Simulation summary

Hf₃Pt₃Sb₄ [#220] | r²SCAN | unit cell volume (40 atoms) 831.2 Å³
RuFeIr4 [Pmmm] | PBEsol | unit cell volume (Z = 1) 80.87 Å³